Computed values

Sc₃Ga (space group No. 221); HSE06; unit cell volume 85.68 Å³; number of atoms in the cell 4
K2AcSbS4 (space group P2/m); r²SCAN+SOC; unit cell volume 229.8 Å³; number of formula units Z 1; volume per atom 28.72 Å³